Computed values

DFT-r2SCAN run on SrBi₄Si₃O₁₃ (P6₃) finished: highest polar longitudinal frequency = 1006 cm-1
r2SCAN+SOC run on Ba5Si2N6 (P212121) finished: valence spin splitting = 12 meV, conduction spin splitting = 0.00 meV
DFT-r2SCAN run on Rb₂SeF₆ (P3̄m1) finished: bulk modulus = 28 GPa
DFT-PBEsol run on NaBeAs (P6̄m2) finished: calculated smallest direct gap = 1.193 eV
r2SCAN+rVV10 run on NaNpSeS (R3m) finished: electron mass (in the ab plane) = 0.40 m_e, electron mass (along c) = 3.1 m_e
DFT-r2SCAN run on Ti₂Fe₂Ir₂InGa (P4̄m2) finished: unscreened plasma energy of free electrons = 2.81 eV, least unscreened plasma energy over polarisations = 2.69 eV, lowest plasmon = 15.77 eV, sunlight absorbed by an opaque piece = 47 %, daylight through a 10 nm film = 24 %, width of hyperbolic range = 0.00 eV
r2SCAN+rVV10 run on amorphous Ge26Te49S25 (remark: a learned potential made the glass) finished: electronic dielectric constant = 11.2, static dielectric constant = 18.5
r2SCAN+U run on RaFe₂(PO₄)₂ (P1̄) finished: sizes of spin moments (with spin-orbit coupling, Fe) = 3.48 μB
r2SCAN+U shifted to the HSE06 gap run on V5Sb(PO4)6 (P1) finished: calculated onset above band gap = 0.01 eV, onset of direct absorption at 10 per μm = 1.49 eV, direct absorption at 589 nm = 0.13 per μm, efficiency of an ideal solar cell 0.5 μm thick by direct absorption = 14.9 %
DFT-r2SCAN run on Rb₂CaP₂O₆ (R3̄m) finished: shear modulus = 37.0 GPa, Young's modulus = 94.6 GPa, Poisson ratio = 0.28, density = 3.58 g/cm³, hydrostatic bulk modulus = 70.6 GPa, universal anisotropy index = 0.55
DFT-r2SCAN run on Ti₂ON₂ (P1) finished: nearest neighbours (Ti–N) = 1.90 Å, nearest neighbours (Ti–O) = 1.97 Å
HSE06 with spin-orbit coupling run on BaAg2SnS4 (I222) finished: excess of the least direct gap over the band gap by HSE06 with spin-orbit coupling = 0.55 eV, narrowing of HSE06's band gap by spin-orbit coupling = 0.00 eV